Within HSE, Al2BP2As (#119) is found to have a calculated band gap E_g of 1.49 eV.